Calculated properties

NbW3S4Se4 (space group Cm), sheet, 2 layers by r2SCAN+D3(BJ) → cleavage energy E$_{cl}$ 0.50 J m-2
Al4PSb3 (space group R3m), on the lattice of Al4PAs3 by r2SCAN → mean nearest-neighbour distance 2.403 Å, average Sb-site bond length (4 nearest neighbors) 2.480 Å
Na$_{4}$Br$_{3}$F (space group Pm$\bar{3}$m) by PET-OMAD-S (machine-learned potential) → θ$_{D}$ from elastic constants 247.7 K
B1 CaTe, -3% biaxial strain in (111), no Poisson relaxation by TPSS → total energy per atom referenced to zero strain 17.94 meV atom⁻¹, ⟨σ$_{∥}$⟩ (tension positive) -3.005 GPa